Computed values

With r2SCAN, we obtain for Bi12AlO20 (space group I23) an interband ε2 (0.5 eV) of 1.5, an interband ε2 (0.75 eV) of 0.72, an interband ε2 (1 eV) of 0.19, an interband ε2 (1.25 eV) of 0.74, an interband ε2 (1.5 eV) of 0.94 and an interband ε2 (2 eV) of 0.33.